Simulation summary

BrClF<sub>4</sub>V<sub>2</sub> (P2/m) by Boltzmann equation in r2SCAN+U+rVV10 => share of the lattice thermal conductivity that is tunnelling between modes at 300 K by the Boltzmann equation in r2SCAN+U 13.27 %, mean width of the phonons, as a share of their frequency, in r2SCAN+U with dispersion forces at 300 K 3.9 %